{"compound": "rock-salt CrN", "space_group": "Fm-3m", "method": "DFT-PBE", "remark": "not the ground state", "unit cell volume [Å³]": 71.49, "number of formula units Z": 4}